Computed values

Ag4NiPa (P21/m, no. 11) by r²SCAN => unit cell volume 427.7 Å³, number of formula units Z 4, volume per atom 17.82 Å³
C26H12Cl4GaSe14 (P21/m, no. 11) by rVV10 => unit cell volume 1891 Å³, number of atoms in the cell 114
HfAg5Sn2 (Pmm2) by MACE-MPA-0 (machine-learned potential) => unit cell volume 157.4 Å³, number of atoms in the cell 8
Al2SrTe2Se2 (Pnc2, no. 30) by MACE-MPA-0+D3(BJ) (machine-learned potential) => unit cell volume 411.2 Å³, number of atoms in the cell 14, volume per atom 29.37 Å³
Zn5Cu7 (Cm, no. 8) by r²SCAN => unit cell volume 295.7 Å³, number of formula units Z 2, volume per atom 12.32 Å³
Ti4C3N (I4/mmm, no. 139) by r²SCAN => unit cell volume (16 atoms) 159.2 Å³, volume per atom 9.950 Å³
Ge3N4 (germanium nitride) (I-43d, no. 220) by SevenNet-0 (machine-learned potential) => unit cell volume (28 atoms) 324.4 Å³
PtPbZrS6 (P3m1, no. 156) by r2SCAN+rVV10+SOC => unit cell volume 196.4 Å³, number of formula units Z 1, volume per atom 21.82 Å³
SnHgCu2O4 (I-42m, no. 121) by GGA-PBE => unit cell volume (16 atoms) 235.4 Å³
VFeMg2O6 (P4/mmm, no. 123) by MACE-MPA-0 (machine-learned potential) => unit cell volume (10 atoms) 110.3 Å³
Pt4ZrHfSc2La2 (C222, no. 21) by PET-OMat-S (machine-learned potential) => unit cell volume 467.2 Å³, number of atoms in the cell 20, volume per atom 23.36 Å³
GaAlIn6As2Sb6 (Cm, no. 8) by N12 => unit cell volume 1010 Å³, number of atoms in the cell 32
Mo14KSe4 (P4/mmm, no. 123) by r²SCAN => unit cell volume 348.5 Å³, number of formula units Z 1
Ni4Pt7 (P-1, no. 2) by GGA-PBEsol => unit cell volume 149.0 Å³, number of formula units Z 1, volume per atom 13.54 Å³
Fe (iron) (Fm-3m, no. 225) by GGA-PBEsol (remark: doubtful) => unit cell volume 40.03 Å³, number of atoms in the cell 4
NdMnN2 (I-42d) by r²SCAN => unit cell volume (16 atoms) 216.2 Å³
WTi4N5 (Immm, no. 71) by GGA-PBEsol => unit cell volume (20 atoms) 188.6 Å³
BiAg3Te4 (I-42m, no. 121) by TM => unit cell volume (Z = 2) 526.9 Å³
IrRh (P4/mmm) by GGA-PBEsol => unit cell volume (2 atoms) 27.54 Å³
ZrK2Se3 (C2/c, no. 15) by GGA-PBE => unit cell volume 801.8 Å³, number of atoms in the cell 24, volume per atom 33.41 Å³
BeCdGe2Sb4 (I-4) by r²SCAN => unit cell volume 453.9 Å³, number of atoms in the cell 16
AlInN2 (P2/m) by PET-OMat-S (machine-learned potential) => unit cell volume 129.5 Å³, number of formula units Z 3, volume per atom 10.79 Å³
SnZrSrRaO6 (F-43m, no. 216) by r²SCAN => unit cell volume 575.2 Å³, number of atoms in the cell 40, volume per atom 14.38 Å³
MgZn2Te3 (Cc) by HSEsol => unit cell volume (24 atoms) 710.4 Å³, volume per atom 29.60 Å³
Mo2SSe3 (Pmc21, no. 26) by rVV10 => unit cell volume (12 atoms) 247.9 Å³
Cr3BaO4 (Cmmm, no. 65) by r²SCAN (remark: not the ground state) => unit cell volume 254.6 Å³, number of atoms in the cell 16
WMoSe3Te (P3m1, no. 156) by r2SCAN+rVV10 => unit cell volume 130.8 Å³, number of atoms in the cell 6
SnIn24Si23O72 (P312, no. 149) by r²SCAN => unit cell volume 1618 Å³, number of formula units Z 1, volume per atom 13.48 Å³
Rh2Mo3W3 (P-4m2, no. 115) by r2SCAN+SOC => unit cell volume 122.0 Å³, number of formula units Z 1, volume per atom 15.25 Å³
Nb3Se (Pm-3n, no. 223) by r²SCAN => unit cell volume 135.9 Å³, number of formula units Z 2
Sc2RhIr (P4/mmm) by r²SCAN => unit cell volume (Z = 1) 66.20 Å³
Sc2Zn5Cd (Amm2) by MACE-MPA-0 (machine-learned potential) => unit cell volume (16 atoms) 279.0 Å³, volume per atom 17.44 Å³